At the r²SCAN with HSE06 band edges level, F on O's site in LiNbO3-type ZnGeO3 (space group R3c) (in the growth that favours it most) (remark: further charges may be stable) shows a defect formation energy at mid-gap of -0.59 eV.
At the r²SCAN+D4 level, BiLaNa$_2$S$_2$Se$_2$ (space group P2/m) (remark: doubtful) shows an electron band mass of 0.40 m_0.
According to r²SCAN and r²SCAN+rVV10, ordered Mg$_{0.5}$Zn$_{0.5}$Te (space group R3m) has a largest electro-optic tensor element r$_{ij}$ of 3.44 pm/V, a largest EO figure of merit n³r of 55.6 pm/V and a maximum electro-optic figure of merit n³r/ε (ε along the field) of 6.21 pm/V.
At the r²SCAN+U shifted to the HSE06 gap level, MgNi$_2$O$_4$ (space group P$\bar{1}$) shows a n(589 nm) at 43° from the a axis of 2.19, a refractive index n for 589 nm light polarised at 42° to the c axis of 2.69 and a refractive index at 589 nm in a direction 4° from the b axis of 3.26.
According to r2SCAN, Fe$_5$GdSc$_4$ (space group P4/m) has a B$_0$ of 73 GPa.
According to r²SCAN+rVV10 with HSE06 band edges, an Al$_{\mathrm{Hf}}$ center in HfS$_2$ (space group R$\bar{3}$m) has a charge-state transition level (−1/0) referenced to the VBM of 0.19 eV and a charge-state transition level (−1/0) under the CBM of 1.59 eV.
According to r²SCAN+rVV10, Br$_6$KLaLi$_2$ (space group R3) has a splitting of the top two valence bands of 0.00 eV.
At the PBEsol+DMFT level, AgCo$_4$Ir (space group P3m1) shows a largest persistent d-electron local moment in the paramagnet of 1.044 μB, a largest unscreened (instantaneous) d-shell local moment of 1.688 μB and a quasiparticle mass enhancement factor m*/m$_b$ of 2.451.
According to r²SCAN+rVV10, SbSe (space group C2/m) has a reflectance at 450 nm of 45 %, a reflectance at 550 nm of 43 %, a reflectance at 633 nm of 41 % and a reflectance at 650 nm of 40 %.
According to HSE06, CoCr$_2$Se$_4$ (space group Fd$\bar{3}$m) has a computed bandgap energy of 1.08 eV.
According to r2SCAN, Ca$_2$O$_8$Ti$_3$ (space group C2/m) has an E_above_hull of 9 meV per atom, an atomisation energy per atom of 6.56 eV/atom and a density of 3.66 g/cc.
At the r²SCAN+rVV10 level, AgAs$_2$In$_3$Se$_2$ (space group P$\bar{4}$m2) shows a B$_0$ of 56 GPa.
At the PBEsol level, CMoNTi (space group P$\bar{6}$) (on the lattice of ZrMoCN) shows a room-temperature resistivity of 101.4 μΩ·cm.
According to HSE06, BiLiSe$_2$ (space group P4$_1$2$_1$2) has a computed bandgap energy of 0.90 eV.
According to HSE06, Cl$_4$Cs$_2$Sr (space group I4/mmm) (on the lattice of Cs2CaCl4) has a computed bandgap energy of 6.41 eV.
According to r²SCAN, intrinsic part, bands filled at 300 K, Bi$_3$Ni$_4$ (space group Cmcm) has a spin Hall conductivity σ$_{SH}$ from the r2SCAN meta-GGA of 208 ħ/e S/cm and a σ$_{SH}$ (r2SCAN, spin ∥ spin current) of 117 ħ/e S/cm.